DFT results

rhombohedral MgAlInGeO6 in R3 / r²SCAN+rVV10 / E_form: -2.54 eV/atom
orthorhombic cesium potassium titanium fluoride Cs2KTiF6 in Immm / r²SCAN+U and HSE06 / frequency ω of the strongest infrared-active mode: 491 cm-1 / band strength A of the most intense IR absorption: 550 km/mol / total IR intensity: 2277 km/mol / frequency of the highest polar LO mode: 561 cm-1